DFT-r2SCAN run on Ca1 Sr2 Zn9 (R-3m) finished: average atomic basin volume of strontium from Bader analysis = 19.0 Å^3, average atomic basin volume of calcium from Bader analysis = 15.1 Å^3, average atomic basin volume of zinc from Bader analysis = 20.3 Å^3
r2SCAN+U run on Ni2CoO2(BO3) (Pbam) finished: average atomic basin volume of nickel from Bader analysis = 8.4 Å^3, average atomic basin volume of cobalt from Bader analysis = 7.4 Å^3, average atomic basin volume of boron from Bader analysis = 1.5 Å^3, average atomic basin volume of oxygen from Bader analysis = 10.9 Å^3
r2SCAN+U+rVV10 run on Ag1 Br4 V1 (C2/c) finished: average atomic basin volume of silver from Bader analysis = 19.6 Å^3, average atomic basin volume of vanadium from Bader analysis = 10.4 Å^3, average atomic basin volume of bromine from Bader analysis = 32.3 Å^3
DFT-r2SCAN run on Ti6MoPd (I4/mmm) finished: average atomic basin volume of titanium from Bader analysis = 14.4 Å^3, average atomic basin volume of molybdenum from Bader analysis = 22.4 Å^3, average atomic basin volume of palladium from Bader analysis = 22.5 Å^3
r2SCAN+rVV10 run on GaSiTe (R-3m) finished: average atomic basin volume of gallium from Bader analysis = 18.3 Å^3, average atomic basin volume of silicon from Bader analysis = 22.2 Å^3, average atomic basin volume of tellurium from Bader analysis = 39.3 Å^3
r2SCAN+rVV10 run on Cl5 Pb1 Tl3 (P4_1) finished: average atomic basin volume of thallium from Bader analysis = 29.5 Å^3, average atomic basin volume of lead from Bader analysis = 23.0 Å^3, average atomic basin volume of chlorine from Bader analysis = 29.0 Å^3
DFT-r2SCAN run on CoNiPt2 (Cmmm) finished: average atomic basin volume of cobalt from Bader analysis = 9.8 Å^3, average atomic basin volume of nickel from Bader analysis = 10.1 Å^3, average atomic basin volume of platinum from Bader analysis = 16.6 Å^3
r2SCAN+U run on Cr1 O24 P6 Ti2 V3 (P1) finished: average atomic basin volume of chromium from Bader analysis = 7.6 Å^3, average atomic basin volume of titanium from Bader analysis = 9.0 Å^3, average atomic basin volume of vanadium from Bader analysis = 7.9 Å^3, average atomic basin volume of phosphorus from Bader analysis = 2.8 Å^3, average atomic basin volume of oxygen from Bader analysis = 15.0 Å^3
DFT-r2SCAN run on Bi1 O6 Rh1 Sr1 (P-31c) finished: average atomic basin volume of strontium from Bader analysis = 17.9 Å^3, average atomic basin volume of bismuth from Bader analysis = 13.5 Å^3, average atomic basin volume of rhodium from Bader analysis = 10.1 Å^3, average atomic basin volume of oxygen from Bader analysis = 15.5 Å^3
DFT-r2SCAN run on Mg2 Pd4 Sc1 Y1 (R-3m) finished: average atomic basin volume of yttrium from Bader analysis = 14.4 Å^3, average atomic basin volume of scandium from Bader analysis = 10.6 Å^3, average atomic basin volume of magnesium from Bader analysis = 6.1 Å^3, average atomic basin volume of palladium from Bader analysis = 26.6 Å^3
DFT-r2SCAN run on B4 Nb1 W2 (Immm) finished: average atomic basin volume of niobium from Bader analysis = 10.9 Å^3, average atomic basin volume of tungsten from Bader analysis = 13.0 Å^3, average atomic basin volume of boron from Bader analysis = 8.0 Å^3
DFT-r2SCAN run on KNO3 phase IV (Pnma) finished: average atomic basin volume of potassium from Bader analysis = 19.3 Å^3, average atomic basin volume of nitrogen from Bader analysis = 6.1 Å^3, average atomic basin volume of oxygen from Bader analysis = 15.6 Å^3
DFT-r2SCAN run on Ba1 H8 Mg2 Mn1 (P-3m1) finished: average atomic basin volume of barium from Bader analysis = 26.4 Å^3, average atomic basin volume of magnesium from Bader analysis = 5.6 Å^3, average atomic basin volume of manganese from Bader analysis = 11.5 Å^3, average atomic basin volume of hydrogen from Bader analysis = 9.7 Å^3
r2SCAN+rVV10 run on Al2 Ca1 Se4 (Cccm) finished: average atomic basin volume of calcium from Bader analysis = 15.0 Å^3, average atomic basin volume of aluminum from Bader analysis = 5.9 Å^3, average atomic basin volume of selenium from Bader analysis = 36.5 Å^3
r2SCAN+U run on clinopyroxene CaFeGe2O6 finished: average atomic basin volume of calcium from Bader analysis = 11.8 Å^3, average atomic basin volume of iron from Bader analysis = 9.4 Å^3, average atomic basin volume of germanium from Bader analysis = 7.9 Å^3, average atomic basin volume of oxygen from Bader analysis = 14.1 Å^3
DFT-r2SCAN run on Ce1 La2 Li3 S6 (C2/m) finished: average atomic basin volume of lithium from Bader analysis = 4.2 Å^3, average atomic basin volume of lanthanum from Bader analysis = 20.8 Å^3, average atomic basin volume of cerium from Bader analysis = 20.0 Å^3, average atomic basin volume of sulfur from Bader analysis = 33.7 Å^3
DFT-r2SCAN run on Li1 Rb1 S4 Tb2 (Cmcm) finished: average atomic basin volume of rubidium from Bader analysis = 26.3 Å^3, average atomic basin volume of lithium from Bader analysis = 3.2 Å^3, average atomic basin volume of terbium from Bader analysis = 16.5 Å^3, average atomic basin volume of sulfur from Bader analysis = 32.6 Å^3
DFT-r2SCAN run on Pd1 Zn1 Zr6 (I4/mmm) finished: average atomic basin volume of zirconium from Bader analysis = 20.5 Å^3, average atomic basin volume of palladium from Bader analysis = 24.2 Å^3, average atomic basin volume of zinc from Bader analysis = 20.1 Å^3
DFT-r2SCAN run on CaAu6Zn4 (P-6m2) finished: average atomic basin volume of calcium from Bader analysis = 14.2 Å^3, average atomic basin volume of gold from Bader analysis = 22.1 Å^3, average atomic basin volume of zinc from Bader analysis = 12.5 Å^3
r2SCAN+rVV10 run on AgCmSe2 (P-421m) finished: average atomic basin volume of silver from Bader analysis = 21.7 Å^3, average QTAIM atomic volume of Cm = 19.9 Å^3, average atomic basin volume of selenium from Bader analysis = 29.7 Å^3
DFT-r2SCAN run on Tl2GaCrO6 (C2/m) finished: average atomic basin volume of thallium from Bader analysis = 15.3 Å^3, average atomic basin volume of gallium from Bader analysis = 6.9 Å^3, average atomic basin volume of chromium from Bader analysis = 7.5 Å^3, average atomic basin volume of oxygen from Bader analysis = 11.1 Å^3
DFT-r2SCAN run on Ca4 Nb2 O9 (P2_1/c) finished: average atomic basin volume of calcium from Bader analysis = 11.6 Å^3, average atomic basin volume of niobium from Bader analysis = 9.0 Å^3, average atomic basin volume of oxygen from Bader analysis = 14.1 Å^3
r2SCAN+rVV10 run on C15H14O3 (Pc) finished: average atomic basin volume of carbon from Bader analysis = 9.9 Å^3, average atomic basin volume of hydrogen from Bader analysis = 6.1 Å^3, average atomic basin volume of oxygen from Bader analysis = 15.1 Å^3
DFT-r2SCAN run on CaZnIn3 (I4mm) finished: average atomic basin volume of calcium from Bader analysis = 16.5 Å^3, average atomic basin volume of zinc from Bader analysis = 21.7 Å^3, average atomic basin volume of indium from Bader analysis = 28.5 Å^3